DFT results

| formula | space group | system | method | result |
|---|---|---|---|---|
| Rb3NaTh2Te6 | C2/m | - | r2SCAN+rVV10 | magnitude of the Th quadrupole coupling constant 610 MHz; highest Th NQR frequency 163 MHz |
| rhombohedral barium hexafluorogermanate | R3̄m | oxygen atom occupying a fluorine lattice site | HSE06 hybrid DFT | charge-state transition level (2+/+) referenced to the VBM 0.58 eV; charge-state transition level (2+/+) under the CBM 7.99 eV; charge-state transition level (+/0) referenced to the VBM 1.56 eV; charge-state transition level (+/0) under the CBM 7.01 eV; charge-state transition level (0/−) referenced to the VBM 4.30 eV; charge-state transition level (0/−) under the CBM 4.26 eV |